Computed values

film of FePt (001) [P4/mmm] on PbSe (100) [Fm-3m] | r2SCAN+rVV10 | minimum interfacial distance 2.41 angstrom
Im-3m Ta(110) on Fm-3m BaS(100), fit 2 | r2SCAN+rVV10 | minimum interfacial distance 2.59 angstrom | interfacial dipole shift 3.07 eV
P-43m Cu3NbS4(110) on Fd-3m Ge(110) | r2SCAN+rVV10 | minimum interfacial distance 2.35 angstrom
film of NbAs (001) [I4_1md] on Os (0001) [P6_3/mmc] | r2SCAN+rVV10 | minimum interfacial distance 2.63 angstrom
film of NbRu (101) [P4/mmm] on NaH (100) [Fm-3m] | r2SCAN+rVV10 | minimum interfacial distance 1.94 angstrom | interfacial dipole shift 2.97 eV
Fm-3m LaSe(100) on Pm-3m CsPbBr3(100) | r2SCAN+rVV10 | minimum interfacial distance 2.99 angstrom
film of TaP (001) [I4_1md] on CdZnTe2 (100) [P-4m2] [zincblende (110)] | r2SCAN+rVV10 | minimum interfacial distance 2.82 angstrom
P-43m Cu3NbS4(110) on I-42d CuGaSe2(110) | r2SCAN+rVV10 | minimum interfacial distance 2.30 angstrom
film of NbRu (101) [P4/mmm] on HfS2 (0001) [P-3m1] | r2SCAN+rVV10 | minimum interfacial distance 2.34 angstrom | interfacial dipole shift -0.71 eV
film of Ti2InN (0001) [P6_3/mmc] on KNbO3 (010) [Amm2] | r2SCAN+rVV10 | minimum interfacial distance 1.99 angstrom | interfacial dipole shift 0.751 eV
Fd-3m TiW(110) [bcc (110)] on I4/mmm La2O2Te(103) | r2SCAN+rVV10 | minimum interfacial distance 1.96 angstrom | interfacial dipole shift 2.17 eV
Fm-3m Cu(100) on P4/nmm WO3(001) | r2SCAN+rVV10 | minimum interfacial distance 1.96 angstrom | interfacial dipole shift -1.87 eV